With PET-OMat-S (machine-learned potential), we obtain for hexagonal Ni2In (P63/mmc) a cell volume (6 atoms) of 84.06 Å³.
Calculations on TiAuB (titanium gold boride) (Cmcm) with PET-OMAD-S (machine-learned potential) yield a cell volume (Z = 4) of 147.7 Å³.
With rev-vdW-DF2, we obtain for PbHfCO (P3m1) a cell volume of 74.23 Å³ and a number of formula units Z of 1.
With r2SCAN+rVV10, we obtain for K2PdSe2 (potassium palladium selenide) (Immm) a cell volume (10 atoms) of 264.5 Å³ and a volume per atom of 26.45 Å³.
With PBE, we obtain for GaAlBN3 (P3m1) a cell volume (6 atoms) of 56.86 Å³ and a volume per atom of 9.477 Å³.
Calculations on HgCd2O3 (R-3m) with r2SCANh yield a cell volume (hexagonal axes) of 269.6 Å³, a number of formula units Z of 3 and a volume per atom of 14.98 Å³.
With WC, we obtain for ZnHfO3 (zinc hafnium oxide) (R-3) a cell volume (hexagonal axes) of 344.2 Å³, a number of atoms in the cell of 30 and a volume per atom of 11.47 Å³.
Calculations on W7Co4B7Te2 (Cm) with r2SCAN+rVV10 yield a cell volume (Z = 2) of 492.4 Å³.
Calculations on La2Au4Zn5 (Fmmm) with r2SCAN yield a cell volume of 885.3 Å³, a number of atoms in the cell of 44 and a volume per atom of 20.12 Å³.
Calculations on InTe (indium monotelluride) (P-6m2) with LDA yield a cell volume of 272.0 Å³ and a number of atoms in the cell of 8.
Calculations on PbZnTe2 (lead zinc telluride) (P3m1) with PET-OMat-S (machine-learned potential) yield a cell volume (12 atoms) of 450.9 Å³.
Calculations on Cs2NaTaTe2Se2 (C2) with PBEsol yield a cell volume (Z = 2) of 598.0 Å³.
Calculations on Ba3Nb2CrO9 (barium niobium chromium oxide) (P-3m1) with r2SCAN yield a cell volume of 199.4 Å³ and a number of atoms in the cell of 15.
With PBEsol, we obtain for Pr2CoTiO6 (praseodymium cobalt titanium oxide) (Fm-3m) a cell volume (40 atoms) of 438.5 Å³.
With r2SCAN, we obtain for La2Ni6Zn9Al2 (R-3m) a cell volume (hexagonal axes) of 854.4 Å³ and a number of formula units Z of 3.
With r2SCAN, we obtain for SrClI (P4/nmm) a cell volume of 192.2 Å³, a number of atoms in the cell of 6 and a volume per atom of 32.03 Å³.
With r2SCAN, we obtain for MnFe2Pt3 (P4/mmm) (remark: not the ground state) a cell volume of 87.08 Å³ and a number of atoms in the cell of 6.
With PBEsol, we obtain for the Zr-Ti-V-Pt compound ZrTiV3Pt (R3m) a cell volume (hexagonal axes) of 277.8 Å³ and a number of atoms in the cell of 18.
With PBEsol, we obtain for TiNb3C4 (Pm-3m) a cell volume of 86.14 Å³, a number of formula units Z of 1 and a volume per atom of 10.77 Å³.
With PET-OMat-S+D3(BJ) (machine-learned potential), we obtain for BaCa2P2 (barium calcium phosphide) (P-3m1) a cell volume (Z = 1) of 149.9 Å³.
With PET-OMat-S (machine-learned potential), we obtain for Ga4Si2SeS (I-4) a cell volume of 370.1 Å³ and a number of atoms in the cell of 16.
With SevenNet-l3i5 (machine-learned potential), we obtain for Ca2Sc2CAs2 (P-6m2) a cell volume (Z = 1) of 161.4 Å³.
With r2SCAN+rVV10, we obtain for Sc4GeTe4 (C2/m) a cell volume (Z = 2) of 477.5 Å³.
With PBEsol, we obtain for Bi4PO4Cl (C2/m) a cell volume (Z = 2) of 364.1 Å³ and a volume per atom of 18.21 Å³.
With r2SCAN, we obtain for the Hf-In compound Hf5In (P4/mmm) a cell volume of 262.7 Å³ and a number of formula units Z of 2.
With r2SCAN, we obtain for RbLi5As2 (rubidium lithium arsenide) (R-3m) a cell volume (hexagonal axes) of 465.1 Å³ and a number of formula units Z of 3.
Calculations on orthorhombic Sr2ScGaO5 with r2SCAN yield a cell volume of 510.1 Å³ and a number of atoms in the cell of 36.
With r2SCAN+SOC, we obtain for the Ca-Pt-Cu compound Ca2Pt3Cu (R-3m) a cell volume (hexagonal axes) of 323.2 Å³, a number of formula units Z of 3 and a volume per atom of 17.96 Å³.
Calculations on B1 cadmium selenide with PBEsol yield a cell volume of 178.2 Å³, a number of atoms in the cell of 8 and a volume per atom of 22.28 Å³.
With PBE, we obtain for CsKAgScCl6 (F-43m) a cell volume (40 atoms) of 1159 Å³ and a volume per atom of 28.98 Å³.
With PBE, we obtain for Al (aluminum) (Fm-3m) a cell volume (4 atoms) of 65.60 Å³ and a volume per atom of 16.40 Å³.
Calculations on CrCo8 (I4/mmm) with GAM yield a cell volume of 207.5 Å³ and a number of atoms in the cell of 18.